CoLaCa (space group Cmcm, orthorhombic) was studied in r²SCAN, where its mean Ca Bader volume equals 39.0 Å³, its mean La Bader volume equals 30.8 Å³ and its mean Co Bader volume equals 24.3 Å³.

Within r²SCAN, AlMnPd2 (space group P4/mmm, tetragonal) is found to have a mean Pd Bader volume of 19.9 Å³, a mean Mn Bader volume of 10.9 Å³ and a mean Al Bader volume of 7.5 Å³.

Au4Pd5V (space group P4/mmm, tetragonal) was studied in r²SCAN, where its mean V Bader volume equals 10.4 Å³, its mean Pd Bader volume equals 15.7 Å³ and its mean Au Bader volume equals 17.3 Å³.

MnHgO3 (space group P-1, triclinic) was studied in r2SCAN+U, where its mean Hg Bader volume equals 17.7 Å³, its mean Mn Bader volume equals 6.8 Å³ and its mean O Bader volume equals 11.8 Å³.

Within r²SCAN, Sr3Pd2Ge3 (space group Cmcm) is found to have a mean Sr Bader volume of 20.0 Å³, a mean Pd Bader volume of 25.1 Å³ and a mean Ge Bader volume of 28.1 Å³.

Within r2SCAN+rVV10, C20H14ClNO2 (space group P-1) is found to have a mean C Bader volume of 10.3 Å³, a mean H Bader volume of 6.1 Å³, a mean O Bader volume of 17.3 Å³, a mean N Bader volume of 15.0 Å³ and a mean Cl Bader volume of 31.5 Å³.

CuRhBaSb2 (space group P4/nmm, tetragonal) was studied in r²SCAN, where its mean Ba Bader volume equals 25.5 Å³, its mean Rh Bader volume equals 21.6 Å³, its mean Cu Bader volume equals 16.8 Å³ and its mean Sb Bader volume equals 26.9 Å³.

Within r2SCAN+rVV10, ScEr3Tl4S8 (space group R-3m, rhombohedral) is found to have a mean Tl Bader volume of 28.5 Å³, a mean Er Bader volume of 14.7 Å³, a mean Sc Bader volume of 10.5 Å³ and a mean S Bader volume of 28.1 Å³.

Within r²SCAN, Ga2Zn7Cu2 (space group C2/m, monoclinic) is found to have a mean Cu Bader volume of 13.2 Å³, a mean Zn Bader volume of 14.1 Å³ and a mean Ga Bader volume of 16.1 Å³.

Within r²SCAN, La2SrB18 (space group P4/mmm, tetragonal) is found to have a mean Sr Bader volume of 16.6 Å³, a mean La Bader volume of 19.8 Å³ and a mean B Bader volume of 8.9 Å³.

RbTl2MnBr6 (space group P1) was studied in r2SCAN+U+rVV10, where its mean Rb Bader volume equals 28.8 Å³, its mean Tl Bader volume equals 32.3 Å³, its mean Mn Bader volume equals 11.0 Å³ and its mean Br Bader volume equals 36.7 Å³.

InMg (space group Pmma, orthorhombic) was studied in r²SCAN, where its mean Mg Bader volume equals 8.2 Å³ and its mean In Bader volume equals 37.5 Å³.